Calculations on antisite Si on the N sublattice neighboring a N vacancy defect in β-silicon nitride with PBE0 yield a metastable acceptor level (0/-) above E_v of 4.03 eV and a metastable double acceptor level (-/2-) above E_v of 4.01 eV.
Calculations on a (001)-oriented Ta3Te2 surface in No. 139 with DFT (LDA) yield a vacuum work function of 3.91 eV.
Calculations on Cu2HgSiS4 in No. 7 with DFT-PBEsol yield a minimum optical phonon frequency ω_min at the Γ point (imaginary modes negative) of 37.84 cm⁻¹.
Calculations on ScHf2Fe in No. 63 with DFT-r2SCAN yield an incompressibility of 94 GPa.
Calculations on Y2Te5 in No. 63 with r2SCAN+rVV10 yield an energy of exfoliation of 23.1 meV/Å^2.
With DFT-r2SCAN, we obtain for La2IrZn2 in No. 12 an incompressibility of 60 GPa.
Calculations on Y8RuAl3 in No. 186 with DFT-r2SCAN yield a Drude plasma energy ħΩ_p of 1.30 eV, a v_F,rms of 1.43 ×10⁵ m/s, an electrical resistivity times electron MFP of 45.2 ×10⁻¹⁶ Ω m², a minimum plasma frequency of 1.27 eV, a maximum plasma energy ħω_p of 1.32 eV and a product of resistivity and electron mean free path along the most favourable axis of 45.1 ×10⁻¹⁶ Ω m².
With DFT-r2SCAN, we obtain for HfNbP in Pnma an incompressibility of 186 GPa.
With DFT-r2SCAN, we obtain for the 189Os Mössbauer spectrum of SrMgOsO6 in P312 an isomer shift δ at the Os site referred to the iridium-189 source of -2.84 mm/s.
With DFT-r2SCAN, we obtain for LaMg2Zn4 in No. 139 a reflectivity (450 nm) of 70 %, a reflectivity (550 nm) of 75 %, a reflectivity (633 nm) of 73 % and a reflectivity (650 nm) of 72 %.
Calculations on EuRh2P2 in No. 139 with DFT-r2SCAN yield an atomic volume of 16.0 Å³/atom.
With r2SCAN+rVV10 with HSE06 band edges, we obtain for an As vacancy defect in GeAs4Se7 in No. 164 (Wyckoff position 2d (1/3, 2/3, 0.16), most favorable growth conditions for the defect) an E_form at the VBM (q = +1) of 0.59 eV, an E_form at the VBM (q = 0) of 0.17 eV, an E_form at the VBM (q = -1) of 0.17 eV, an E_form at the VBM (q = -2) of 0.17 eV and an E_form at the VBM (q = -3) of 0.18 eV.
With r2SCAN+rVV10, we obtain for C10H9N3O2 in No. 2 a calculated minimum direct energy gap of 1.95 eV.
Calculations on the antimony 3d5/2 core state in indium antimonide-I with DFT-HSE06 yield a binding energy E_B (E_VBM = 0) of 524.72 eV.
With r2SCAN+U, we obtain for Ni3Mn(PO4)4 in No. 6 a Drude plasma energy ħΩ_p of 0.58 eV, a v_F,rms of 1.39 ×10⁵ m/s, an electrical resistivity times electron MFP of 216 ×10⁻¹⁶ Ω m², a minimum plasma frequency of 0.44 eV, a maximum plasma energy ħω_p of 0.72 eV and a product of resistivity and electron mean free path along the most favourable axis of 153 ×10⁻¹⁶ Ω m².
Calculations on Rb2SrOs2O7 in No. 139 with DFT-r2SCAN yield a total magnetic moment per atom of 0.00 μB per atom.